Simulation summary

PET-OMAD-S (machine-learned potential) run on Cu9GeIn2 [P4/mmm, #123], biaxial ε_∥ = +2%, (110) plane finished: ΔE vs. the undeformed cell = 5.809 meV atom⁻¹, half-trace of the in-plane stress tensor (compression negative) = 3.441 GPa
r²SCAN run on MgS8Ti4 [C2/m, #12] (remark: metallic, and in good metals electrons carry most of the heat) finished: Pugh's ratio B/G = 1.51, compressional wave velocity = 5.80 km s⁻¹, speed of sound (transverse waves) = 3.44 km s⁻¹, Debye velocity = 3.81 km s⁻¹, Debye temperature T_D = 423 K, κ_L,min = 0.98 W m-1 K-1
HSE06 run on MnRbSbTe3 [P21/m, #11] finished: computed energy band gap = 1.53 eV
MS1 run on C2TiZr2 [Immm, #71], biaxial ε_∥ = +2%, (001) plane finished: density of states within about 0.2 eV of the Fermi energy = 0.508 states/eV per atom
r²SCAN run on FeGeOS [Pca21, #29] finished: on-site magnetic moment m_S = 0.00 μ_B
PBEsol run on ordered Sn0.3125Ge0.375Si0.3125 [P1, #1], neutral Sn-on-Ge antisite defect (SnGe) (site 5 of 6), 32-atom supercell, elemental reference states finished: defect formation energy = 0.02 eV
r²SCAN with HSE06 band edges run on titanite-type CaGe2O5 [C2/c, #15], Ca-on-Ge antisite defect (CaGe), 4a position (0, 0, 0), optimal growth conditions for forming this defect finished: defect formation energy E^f for a mid-gap Fermi level = 3.51 eV
r²SCAN run on Ca3Pt4Zn7 [C2/m, #12] finished: ε_2^inter(0.5 eV) = 105, ε_2^inter(0.75 eV) = 57, ε_2^inter(1 eV) = 48, ε_2^inter(1.25 eV) = 39, ε_2^inter(1.5 eV) = 29, ε_2^inter(2 eV) = 14
r²SCAN with HSE06 band edges run on SeZn, substitutional Mo impurity at the Zn site (MoZn) finished: emission FWHM at room temperature for electron capture in charge state +2 = 0.32 eV
PET-OMat-S (machine-learned potential) run on Ca3RhSn3 [C2/m, #12] (remark: without LO-TO splitting) finished: top zone-centre optical mode = 191 cm-1
r²SCAN+U run on F6K2RbU [R3, #146] finished: average electron effective mass = 0.62 mₑ
r²SCAN+rVV10 run on AgF12Os2 [P-1, #2] finished: mean atomic volume = 13.8 Å^3/atom